Simulation summary

r²SCAN gives CrSrTeO$_{6}$ in P312, trigonal a S$_{vib}$(50 K) of 13.5 J/(mol K), a S$_{vib}$(100 K) of 44.1 J/(mol K), a S$_{vib}$(200 K) of 110.7 J/(mol K), a S$_{vib}$(298 K) of 169.2 J/(mol K), a S$_{vib}$(600 K) of 300.6 J/(mol K) and a S$_{vib}$(1000 K) of 408.6 J/(mol K).

r2SCAN+rVV10 predicts that Sr$_{5}$TeSe$_{4}$ in I4/m, tetragonal has a S$_{vib}$(50 K) of 56 J/(mol K), a S$_{vib}$(100 K) of 166 J/(mol K), a S$_{vib}$(200 K) of 319 J/(mol K), a S$_{vib}$(298 K) of 414 J/(mol K), a S$_{vib}$(600 K) of 586 J/(mol K) and a S$_{vib}$(1000 K) of 713 J/(mol K).

r²SCAN gives GaAg$_{2}$CaF$_{8}$ in P2/m, monoclinic a S$_{vib}$(50 K) of 47 J/(mol K), a S$_{vib}$(100 K) of 120 J/(mol K), a S$_{vib}$(200 K) of 252 J/(mol K), a S$_{vib}$(298 K) of 350 J/(mol K), a S$_{vib}$(600 K) of 545 J/(mol K) and a S$_{vib}$(1000 K) of 695 J/(mol K).

r²SCAN predicts that Sr4PtTi3O12 in P4/m has a S$_{vib}$(50 K) of 28 J/(mol K), a S$_{vib}$(100 K) of 112 J/(mol K), a S$_{vib}$(200 K) of 290 J/(mol K), a S$_{vib}$(298 K) of 434 J/(mol K), a S$_{vib}$(600 K) of 740 J/(mol K) and a S$_{vib}$(1000 K) of 986 J/(mol K).

r²SCAN gives MoMgSr$_{2}$O$_{6}$ double perovskite in P2$_{1}$/c, monoclinic a S$_{vib}$(50 K) of 16 J/(mol K), a S$_{vib}$(100 K) of 58 J/(mol K), a S$_{vib}$(200 K) of 144 J/(mol K), a S$_{vib}$(298 K) of 215 J/(mol K), a S$_{vib}$(600 K) of 367 J/(mol K) and a S$_{vib}$(1000 K) of 489 J/(mol K).

r²SCAN gives HgCu$_{2}$SiS$_{4}$ in I$\bar{4}$2m, tetragonal a S$_{vib}$(50 K) of 40.0 J/(mol K), a S$_{vib}$(100 K) of 95.2 J/(mol K), a S$_{vib}$(200 K) of 187.2 J/(mol K), a S$_{vib}$(298 K) of 254.4 J/(mol K), a S$_{vib}$(600 K) of 385.6 J/(mol K) and a S$_{vib}$(1000 K) of 484.8 J/(mol K).

r²SCAN gives La6Mg23P in Fm-3m a S$_{vib}$(50 K) of 96 J/(mol K), a S$_{vib}$(100 K) of 330 J/(mol K), a S$_{vib}$(200 K) of 729 J/(mol K), a S$_{vib}$(298 K) of 1002 J/(mol K), a S$_{vib}$(600 K) of 1509 J/(mol K) and a S$_{vib}$(1000 K) of 1887 J/(mol K).

r2SCAN+rVV10 gives In$_{2}$AgSbTe$_{2}$ in Cmc2$_{1}$, orthorhombic a S$_{vib}$(50 K) of 64.8 J/(mol K), a S$_{vib}$(100 K) of 135.6 J/(mol K), a S$_{vib}$(200 K) of 228.0 J/(mol K), a S$_{vib}$(298 K) of 285.6 J/(mol K), a S$_{vib}$(600 K) of 388.8 J/(mol K) and a S$_{vib}$(1000 K) of 465.0 J/(mol K).

r²SCAN predicts that TiSrN$_{2}$ in P4/nmm, tetragonal has a S$_{vib}$(50 K) of 5.2 J/(mol K), a S$_{vib}$(100 K) of 20.8 J/(mol K), a S$_{vib}$(200 K) of 53.6 J/(mol K), a S$_{vib}$(298 K) of 81.6 J/(mol K), a S$_{vib}$(600 K) of 141.6 J/(mol K) and a S$_{vib}$(1000 K) of 190.4 J/(mol K).

r²SCAN predicts that Ag$_{3}$In$_{2}$P$_{3}$O$_{12}$ in C2/c, monoclinic has a S$_{vib}$(50 K) of 64 J/(mol K), a S$_{vib}$(100 K) of 160 J/(mol K), a S$_{vib}$(200 K) of 324 J/(mol K), a S$_{vib}$(298 K) of 452 J/(mol K), a S$_{vib}$(600 K) of 732 J/(mol K) and a S$_{vib}$(1000 K) of 968 J/(mol K).

r2SCAN+rVV10 predicts that TeSe$_{2}$ in R$\bar{3}$m, rhombohedral has a S$_{vib}$(50 K) of 24.6 J/(mol K), a S$_{vib}$(100 K) of 59.4 J/(mol K), a S$_{vib}$(200 K) of 105.3 J/(mol K), a S$_{vib}$(298 K) of 134.1 J/(mol K), a S$_{vib}$(600 K) of 185.7 J/(mol K) and a S$_{vib}$(1000 K) of 223.8 J/(mol K).

r2SCAN+rVV10 predicts that BaGeP$_{2}$ in I$\bar{4}$2d, tetragonal has a S$_{vib}$(50 K) of 18.8 J/(mol K), a S$_{vib}$(100 K) of 50.0 J/(mol K), a S$_{vib}$(200 K) of 100.0 J/(mol K), a S$_{vib}$(298 K) of 134.8 J/(mol K), a S$_{vib}$(600 K) of 201.2 J/(mol K) and a S$_{vib}$(1000 K) of 251.6 J/(mol K).

r²SCAN predicts that ScSr$_{2}$F$_{7}$ in P2$_{1}$/c, monoclinic has a S$_{vib}$(50 K) of 17 J/(mol K), a S$_{vib}$(100 K) of 66 J/(mol K), a S$_{vib}$(200 K) of 169 J/(mol K), a S$_{vib}$(298 K) of 250 J/(mol K), a S$_{vib}$(600 K) of 411 J/(mol K) and a S$_{vib}$(1000 K) of 535 J/(mol K).

r²SCAN predicts that Zr$_{2}$La$_{2}$O$_{7}$ in C2/m, monoclinic has a S$_{vib}$(50 K) of 23 J/(mol K), a S$_{vib}$(100 K) of 76 J/(mol K), a S$_{vib}$(200 K) of 177 J/(mol K), a S$_{vib}$(298 K) of 260 J/(mol K), a S$_{vib}$(600 K) of 429 J/(mol K) and a S$_{vib}$(1000 K) of 563 J/(mol K).

r2SCAN+U+rVV10 gives MoO$_{5}$P in P4/n, tetragonal a S$_{vib}$(50 K) of 4.9 J/(mol K), a S$_{vib}$(100 K) of 22.4 J/(mol K), a S$_{vib}$(200 K) of 67.2 J/(mol K), a S$_{vib}$(298 K) of 107.1 J/(mol K), a S$_{vib}$(600 K) of 200.2 J/(mol K) and a S$_{vib}$(1000 K) of 280.7 J/(mol K).

r²SCAN gives MgAg$_{2}$GeS$_{4}$ in Pmn2$_{1}$, orthorhombic a S$_{vib}$(50 K) of 47.2 J/(mol K), a S$_{vib}$(100 K) of 106.4 J/(mol K), a S$_{vib}$(200 K) of 202.4 J/(mol K), a S$_{vib}$(298 K) of 271.2 J/(mol K), a S$_{vib}$(600 K) of 403.2 J/(mol K) and a S$_{vib}$(1000 K) of 504.0 J/(mol K).

r2SCAN+U predicts that Ni$_{4}$MgO$_{8}$ in R$\bar{3}$m, rhombohedral has a S$_{vib}$(50 K) of 5 J/(mol K), a S$_{vib}$(100 K) of 27 J/(mol K), a S$_{vib}$(200 K) of 96 J/(mol K), a S$_{vib}$(298 K) of 172 J/(mol K), a S$_{vib}$(600 K) of 355 J/(mol K) and a S$_{vib}$(1000 K) of 511 J/(mol K).

r²SCAN gives Ca2HfS4 in Cmmm a S$_{vib}$(50 K) of 16.8 J/(mol K), a S$_{vib}$(100 K) of 58.8 J/(mol K), a S$_{vib}$(200 K) of 141.4 J/(mol K), a S$_{vib}$(298 K) of 202.3 J/(mol K), a S$_{vib}$(600 K) of 318.5 J/(mol K) and a S$_{vib}$(1000 K) of 406.0 J/(mol K).

r2SCAN+U+rVV10 predicts that CoCs$_{2}$Cl$_{4}$ in Pnma, orthorhombic has a S$_{vib}$(50 K) of 72.8 J/(mol K), a S$_{vib}$(100 K) of 151.9 J/(mol K), a S$_{vib}$(200 K) of 254.1 J/(mol K), a S$_{vib}$(298 K) of 319.9 J/(mol K), a S$_{vib}$(600 K) of 438.9 J/(mol K) and a S$_{vib}$(1000 K) of 527.1 J/(mol K).

r2SCAN+rVV10 predicts that K$_{2}$Pb$_{3}$C$_{3}$O$_{9}$F$_{2}$ in P6$_{3}$/mmc, hexagonal has a S$_{vib}$(50 K) of 78 J/(mol K), a S$_{vib}$(100 K) of 203 J/(mol K), a S$_{vib}$(200 K) of 391 J/(mol K), a S$_{vib}$(298 K) of 521 J/(mol K), a S$_{vib}$(600 K) of 785 J/(mol K) and a S$_{vib}$(1000 K) of 1005 J/(mol K).

r2SCAN+rVV10 predicts that VIn$_{2}$Te$_{4}$ in P$\bar{3}$m1, trigonal has a S$_{vib}$(50 K) of 55.3 J/(mol K), a S$_{vib}$(100 K) of 130.2 J/(mol K), a S$_{vib}$(200 K) of 234.5 J/(mol K), a S$_{vib}$(298 K) of 301.0 J/(mol K), a S$_{vib}$(600 K) of 420.7 J/(mol K) and a S$_{vib}$(1000 K) of 509.6 J/(mol K).

r2SCAN+rVV10 gives Cu$_{2}$Bi$_{2}$YO$_{4}$Se$_{2}$ in I4/mmm, tetragonal a S$_{vib}$(50 K) of 38 J/(mol K), a S$_{vib}$(100 K) of 112 J/(mol K), a S$_{vib}$(200 K) of 238 J/(mol K), a S$_{vib}$(298 K) of 329 J/(mol K), a S$_{vib}$(600 K) of 507 J/(mol K) and a S$_{vib}$(1000 K) of 645 J/(mol K).

r²SCAN predicts that CaCN$_{2}$ in R$\bar{3}$m, rhombohedral has a S$_{vib}$(50 K) of 3.6 J/(mol K), a S$_{vib}$(100 K) of 16.0 J/(mol K), a S$_{vib}$(200 K) of 46.0 J/(mol K), a S$_{vib}$(298 K) of 70.8 J/(mol K), a S$_{vib}$(600 K) of 123.6 J/(mol K) and a S$_{vib}$(1000 K) of 168.4 J/(mol K). Measurements on CaCN2 (R-3m) find a standard entropy of 81.6 J/(mol K) (F5_1, 298 K).

r²SCAN gives Ga$_{2}$MgSc$_{2}$ in P4/mbm, tetragonal a S$_{vib}$(50 K) of 11.5 J/(mol K), a S$_{vib}$(100 K) of 48.0 J/(mol K), a S$_{vib}$(200 K) of 113.5 J/(mol K), a S$_{vib}$(298 K) of 159.0 J/(mol K), a S$_{vib}$(600 K) of 243.0 J/(mol K) and a S$_{vib}$(1000 K) of 306.0 J/(mol K).

r²SCAN gives Ca$_{3}$Al$_{2}$Se$_{6}$O$_{18}$ in R$\bar{3}$c, rhombohedral a S$_{vib}$(50 K) of 35 J/(mol K), a S$_{vib}$(100 K) of 139 J/(mol K), a S$_{vib}$(200 K) of 362 J/(mol K), a S$_{vib}$(298 K) of 554 J/(mol K), a S$_{vib}$(600 K) of 977 J/(mol K) and a S$_{vib}$(1000 K) of 1328 J/(mol K).

r2SCAN+U predicts that Ni2V2O7 in C2/m has a S$_{vib}$(50 K) of 13 J/(mol K), a S$_{vib}$(100 K) of 53 J/(mol K), a S$_{vib}$(200 K) of 141 J/(mol K), a S$_{vib}$(298 K) of 216 J/(mol K), a S$_{vib}$(600 K) of 376 J/(mol K) and a S$_{vib}$(1000 K) of 508 J/(mol K).

r²SCAN gives PtY$_{2}$N$_{2}$ in I4/mmm, tetragonal a S$_{vib}$(50 K) of 11.5 J/(mol K), a S$_{vib}$(100 K) of 38.5 J/(mol K), a S$_{vib}$(200 K) of 88.0 J/(mol K), a S$_{vib}$(298 K) of 126.5 J/(mol K), a S$_{vib}$(600 K) of 205.5 J/(mol K) and a S$_{vib}$(1000 K) of 267.0 J/(mol K).

r²SCAN predicts that Ca2Mg2GeSi in P4mm has a S$_{vib}$(50 K) of 12.0 J/(mol K), a S$_{vib}$(100 K) of 52.2 J/(mol K), a S$_{vib}$(200 K) of 127.8 J/(mol K), a S$_{vib}$(298 K) of 181.2 J/(mol K), a S$_{vib}$(600 K) of 281.4 J/(mol K) and a S$_{vib}$(1000 K) of 357.0 J/(mol K).

r²SCAN gives MgGa2O4 in P4122 a S$_{vib}$(50 K) of 2.8 J/(mol K), a S$_{vib}$(100 K) of 17.5 J/(mol K), a S$_{vib}$(200 K) of 62.3 J/(mol K), a S$_{vib}$(298 K) of 106.4 J/(mol K), a S$_{vib}$(600 K) of 208.6 J/(mol K) and a S$_{vib}$(1000 K) of 293.3 J/(mol K).

r2SCAN+rVV10 predicts that SiS2-type BeBr$_{2}$ has a S$_{vib}$(50 K) of 20.1 J/(mol K), a S$_{vib}$(100 K) of 44.4 J/(mol K), a S$_{vib}$(200 K) of 78.9 J/(mol K), a S$_{vib}$(298 K) of 103.2 J/(mol K), a S$_{vib}$(600 K) of 151.5 J/(mol K) and a S$_{vib}$(1000 K) of 188.7 J/(mol K). When it is measured, the standard entropy is 108 J/(mol K) (298 K).

r²SCAN gives BiIrZr in F$\bar{4}$3m, cubic a S$_{vib}$(50 K) of 12.6 J/(mol K), a S$_{vib}$(100 K) of 40.5 J/(mol K), a S$_{vib}$(200 K) of 83.7 J/(mol K), a S$_{vib}$(298 K) of 111.6 J/(mol K), a S$_{vib}$(600 K) of 162.9 J/(mol K) and a S$_{vib}$(1000 K) of 201.0 J/(mol K).

r²SCAN gives sulvanite NbCu$_{3}$S$_{4}$ in P$\bar{4}$3m, cubic a S$_{vib}$(50 K) of 26.4 J/(mol K), a S$_{vib}$(100 K) of 79.2 J/(mol K), a S$_{vib}$(200 K) of 172.8 J/(mol K), a S$_{vib}$(298 K) of 241.6 J/(mol K), a S$_{vib}$(600 K) of 372.8 J/(mol K) and a S$_{vib}$(1000 K) of 472.8 J/(mol K).